Calculated properties

DFT-r2SCAN predicts that PuTaO4 in P2/c has a formation energy per atom of -3.36 eV atom⁻¹.

r2SCAN+rVV10 with HSE06 band edges predicts that NaBr(100) with an AlB2-type YSi2(10-11) overlayer (remark: this method failed a lab check: a barrier's change between two metals on one substrate) has a ΦBn of 2.03 eV and a ΦBp of 3.31 eV.

DFT-r2SCAN gives Cd2Sr3O5 in R-3m a total magnetic moment per atom of 0.00 Bohr magnetons per atom.

DFT-r2SCAN gives TiS in Pnma a CIELAB lightness L* of 75, an a* value of -1, a yellowness (b*) of 3 and a C* of 3.

DFT (LDA) predicts that AlNaSe2 in C2/m has a theoretical largest energy gap near the Fermi level of 2.395 eV and a theoretical HOMO-LUMO gap of 2.395 eV.

DFT (LDA) predicts that Hf2Se3Te in C2/m has a D(E) averaged from about 0.4 eV below to about 0.4 eV above EF of 0.179 states/eV per atom.

DFT-HSE06 predicts that Zn3La2Ba in P4/mmm has a formation energy per atom of -0.27 eV atom⁻¹.

r2SCAN shifted to the HSE06 gap predicts that InYBaO4 in P21/c has a RI (λ = 589 nm, ⊥ ab plane) of 1.98, a refractive index along the b axis at 589 nm of 1.99 and an index of refraction along a at a wavelength of 589 nm of 2.01.

r2SCAN+rVV10 predicts that La3SbAsO in P21/m has a plasma energy ħω_p of 2.06 eV, a √⟨v_F²⟩ of 3.49 ×10⁵ m/s, a resistivity–mean free path product (ρλ) of 43.6 ×10⁻¹⁶ Ω m², a minimum unscreened plasma frequency of 1.47 eV, a largest principal value of ωp of 2.30 eV and a ρ × λ (best axis) of 35.8 ×10⁻¹⁶ Ω m².

DFT (LDA) predicts that Si2GeSn in P2/m (+1.5% biaxial strain in the (010) plane) has a theoretical Eg of 0.00 eV.

DFT-r2SCAN predicts that ZnMgBr4 in I41cd has a density of 3.47 g/cm^3, a ΔE vs. competing phases of 45 meV/atom and an E_coh of 2.75 eV atom⁻¹.

DFT-r2SCAN predicts that ScNi2Pt in P4/mmm has an absorption cross section per unit volume of a small sphere in water from 400 to 700 nm of 9.8 μm²/μm³ and an absorption cross section per unit volume of a small sphere in water from 700 to 1350 nm of 2.9 μm²/μm³.